Computed values

crystal	space group	case	method	remark	result
Mg3Pd2Ag2	C2/m, No. 12	-	r2SCAN	-	V/N 16.6 A^3/atom
K3NaVCl6	R-3c	-	r²SCAN+U+rVV10 shifted to the HSE06 gap	-	threshold energy for direct absorption of 1 per micrometer 4.52 eV; computed offset of the absorption onset above the band gap 0.07 eV; threshold energy for direct absorption of 10 per micrometer 6.86 eV; coefficient of direct absorption for 589 nm light 0.00 per μm; ideal solar cell efficiency for a 0.5 μm thick absorber with direct absorption only 0.0 %
Ca4LaAu5	P4/mmm	-	r2SCAN	-	shortest Ca–Au distance 3.13 Å; shortest La–Au distance 3.20 Å
tetragonal LiOH(001) grown on monoclinic TaON(100)	-	-	r²SCAN+rVV10	-	work of separation 0.286 J/m2; shortest interatomic distance across the interface 1.95 Å; interface dipole -0.367 eV
Mn2Ru4GaGe	R-3m, No. 166	-	Meep, on r²SCAN	-	dense-line contrast of the mask 93.6 %; reticle-induced offset in best focus between two pitches 8.7 nm
Al4PAs2Sb	R3m, No. 160	-	HISS+SOC	-	computed energy band gap 1.06 eV
CaSiTeO6	P-6c2, No. 188	-	r2SCAN	-	B_0 130 GPa
LiGe3N4	Pca21, No. 29	-	r²SCAN+rVV10	-	density 5.00 g/cm3; energy above the convex hull of competing phases 25 meV/atom; atomisation energy per atom 4.53 eV atom⁻¹
ordered Hf0.25Zr0.75O2	P1, No. 1	O vacancy (V_O), site 1a at 0.34 0.36 0.4	r²SCAN with HSE06 band edges	further charges may be stable	E_ZPL (hole capture, initial charge +1) 3.49 eV; Franck–Condon shift for hole capture at charge +1 0.96 eV; avg. phonon energy (h⁺ capture at q = +1) 53 meV; lower bound to the Huang-Rhys S factor for hole capture at a centre in charge state +1 18.0; classical barrier for nonradiative hole capture in charge state +1 1.68 eV; PL band maximum ħω_max for radiative capture of a VBM hole in charge state +1 2.54 eV
Nb3RuCN3	Pm, No. 6	-	PBEsol	-	lowest optical phonon frequency at Γ (imaginary shown as negative) 91.28 cm⁻¹
NiCuGa	Cm, No. 8	-	r2SCAN	-	4p orbital population per Ga atom (occupied states) 2.6; band center ε_4p − E_F of occupied Ga states -4.33 eV
Mn3N	Amm2, No. 38	-	r2SCAN	-	44 component of the elastic stiffness tensor in Voigt notation 93.9 GPa; 55 component of the elastic stiffness tensor in Voigt notation 88.3 GPa; 66 component of the elastic stiffness tensor in Voigt notation 60.9 GPa
NaAgO2	C2/c	-	r2SCAN	doubtful	effective mass of electrons 1.40 mₑ
Sr2ZnRhO6	R-3, No. 148	-	r2SCAN	-	Zn NQCC (absolute value) 1.46 MHz; frequency of the uppermost Zn NQR line 0.431 MHz; electric field gradient V_zz at Rh 0.53 ×10²¹ V/m²; electric field gradient asymmetry η at the rhodium nucleus 0.25; electric field gradient V_zz at O 9.63 ×10²¹ V/m²; electric field gradient asymmetry η at the oxygen nucleus 0.06
KFeTi2O6	C2/c	F substituting for O (site 3 of 3), 1 in 24	r2SCAN	not the ground state	computed widest gap in the density of states around E_F 1.814 eV; computed occupied-unoccupied gap 0.050 eV
NaLaIn2Cl6	R3, No. 146	-	TASK	doubtful	directionally averaged hole effective mass (harmonic mean) 4.643 mₑ
Cu3Au3Ga	P63/m, No. 176	-	r2SCAN	-	ħω_p 6.36 eV; Fermi velocity v_F (rms) 9.36 ×10⁵ m/s; resistivity–mean free path product (ρλ) 11.9 ×10⁻¹⁶ Ω m²; minimum plasma energy ħω_p 5.55 eV; maximum Drude plasma frequency 7.73 eV; ρ_0λ along the best axis 8.22 ×10⁻¹⁶ Ω m²
SrNdCo3	Cmc21, No. 36	-	r2SCAN	-	density 6.69 g/cm3; Fermi-level density of states 0.457 per eV per atom
Ir2AgCu3Al2	R3m	-2% biaxial strain in the (0001) plane	mBEEF	-	computed energy band gap 0.00 eV
PbCu2MnCl6	R-3, No. 148	-	r²SCAN+U shifted to the HSE06 gap	-	threshold energy for direct absorption of 1 per micrometer 3.83 eV; computed offset of the absorption onset above the band gap 0.12 eV; threshold energy for direct absorption of 10 per micrometer 4.04 eV; coefficient of direct absorption for 589 nm light 0.00 per μm; ideal solar cell efficiency for a 0.5 μm thick absorber with direct absorption only 0.2 %
Ba4CoRe2O12	R-3m	at 600 K	r²SCAN+U	-	frequency below which phonons contribute 50% of κ_L in 100 nm grains 61 cm⁻¹; frequency below which phonons contribute 90% of κ_L in 100 nm grains 362 cm⁻¹
La2Ni2Al	Immm	-	r2SCAN	metallic, and in good metals electrons carry most of the heat	ratio of bulk modulus to shear modulus 3.12; longitudinal wave speed c_L 3.95 km s⁻¹; transverse acoustic velocity 1.87 km s⁻¹; average sound velocity 2.10 km s⁻¹; T_Debye 228 K; minimum lattice thermal conductivity κ_min 0.56 W m-1 K-1
Hf2V3Co	R-3m	-	PBEsol with spin–orbit coupling	-	ρ(300 K) 45.0 μΩ-cm
kermesite (antimony oxysulfide)	-	conduction-band electrons	r²SCAN with spin–orbit coupling	-	maximum power factor per unit relaxation time (PF/τ) at 300 K 11 ×10¹⁰ W/(m K² s); maximum power factor per unit relaxation time (PF/τ) at 600 K 23 ×10¹⁰ W/(m K² s); maximum power factor per unit relaxation time (PF/τ) at 900 K 32 ×10¹⁰ W/(m K² s)